crystal; space group; functional; result
Al3GaO6; R3, #146; PET-OMat-S (machine-learned potential); "unit cell volume (hexagonal axes) 272.2 Å³; number of formula units Z 3; volume per atom 9.073 Å³"
Cs4PdPtTe4; C2/m, #12; BLYP; "unit cell volume 857.6 Å³; number of formula units Z 2"